{"compound": "interface between crystalline Ta3WN4 and Al2O3, interfacial oxygen 7 nm⁻²", "method": "DFT (r2SCAN)", "remark": "a learned potential made the glass; this method failed its lab check", "Φm,eff [eV]": 5.481}
{"compound": "interface between largely disordered AgPb and ZrO2", "method": "DFT (r2SCAN)", "remark": "a learned potential made the glass; this method failed its lab check", "Φm,eff [eV]": 3.974}
{"compound": "interface between crystalline MoYN2 and HfO2, interfacial oxygen 7 nm⁻²", "method": "DFT (r2SCAN)", "remark": "a learned potential made the glass; this method failed its lab check", "Φm,eff [eV]": 4.539}
{"compound": "interface between crystalline NbTaN2 and ZrO2, interfacial oxygen 4.5 nm⁻²", "method": "DFT (r2SCAN)", "remark": "a learned potential made the glass; this method failed its lab check", "Φm,eff [eV]": 4.594}
{"compound": "interface between crystalline Sc and Al2O3, interfacial oxygen 4.5 nm⁻²", "method": "DFT (r2SCAN)", "remark": "a learned potential made the glass; this method failed its lab check", "Φm,eff [eV]": 3.105}
{"compound": "interface between Mg3Sr and HfSiO4", "method": "DFT (r2SCAN)", "remark": "a learned potential made the glass; this method failed a lab check: effective work function on HfO₂", "Φm,eff [eV]": 3.68}
{"compound": "Mo3W on amorphous HfO2", "method": "DFT (r2SCAN)", "remark": "a learned potential made the glass; this method failed a lab check: effective work function on HfO₂", "Φm,eff [eV]": 3.873}
{"compound": "interface between AlFe and Al2O3", "method": "DFT (r2SCAN)", "remark": "a learned potential made the glass; this method failed a lab check: effective work function on HfO₂", "Φm,eff [eV]": 3.64}
{"compound": "Zr3Ir on amorphous HfO2", "method": "DFT (r2SCAN)", "remark": "a learned potential made the glass; this method failed a lab check: effective work function on HfO₂", "Φm,eff [eV]": 3.517}
{"compound": "interface between IrW and SiO2", "method": "DFT (r2SCAN)", "remark": "a learned potential made the glass", "Φm,eff [eV]": 4.35, "workfunction of the detached gate metal [eV]": 4.68, "unrelaxed work of adhesion [J m⁻²]": 1.06}
{"compound": "interface between Pt3Lu and ZrO2", "method": "DFT (r2SCAN)", "remark": "a learned potential made the glass; this method failed a lab check: effective work function on HfO₂", "Φm,eff [eV]": 4.590}
{"compound": "interface between largely disordered Lu3Ca and HfO2", "method": "DFT (r2SCAN)", "remark": "a learned potential made the glass; this method failed its lab check", "Φm,eff [eV]": 3.354}
{"compound": "interface between TaTi and HfSiO4", "method": "DFT (r2SCAN)", "remark": "a learned potential made the glass; this method failed a lab check: effective work function on HfO₂", "Φm,eff [eV]": 3.985}
{"compound": "interface between NiTl and HfSiO4", "method": "DFT (r2SCAN)", "remark": "a learned potential made the glass; this method failed a lab check: effective work function on HfO₂", "Φm,eff [eV]": 4.054}
{"compound": "interface between Au3Mg and SiO2", "method": "DFT (r2SCAN)", "remark": "a learned potential made the glass", "Φm,eff [eV]": 3.971, "workfunction of the detached gate metal [eV]": 3.877, "unrelaxed work of adhesion [J m⁻²]": 0.896}
{"compound": "largely disordered NbTl on amorphous HfSiO4 with 7 O/nm² between them", "method": "DFT (r2SCAN)", "remark": "a learned potential made the glass; this method failed its lab check", "Φm,eff [eV]": 4.705}
{"compound": "interface between crystalline Ti3TaC4 and Al2O3, interfacial oxygen 4.5 nm⁻²", "method": "DFT (r2SCAN)", "remark": "a learned potential made the glass; this method failed its lab check", "Φm,eff [eV]": 3.973}
{"compound": "interface between IrSi3 and ZrO2", "method": "DFT (r2SCAN)", "remark": "a learned potential made the glass; this method failed a lab check: effective work function on HfO₂", "Φm,eff [eV]": 3.824}
{"compound": "interface between W3Nb and SiO2", "method": "DFT (r2SCAN)", "remark": "a learned potential made the glass", "Φm,eff [eV]": 4.180, "workfunction of the detached gate metal [eV]": 3.885}
{"compound": "interface between crystalline Ta3WN4 and HfSiO4, interfacial oxygen 7 nm⁻²", "method": "DFT (r2SCAN)", "remark": "a learned potential made the glass; this method failed its lab check", "Φm,eff [eV]": 5.615}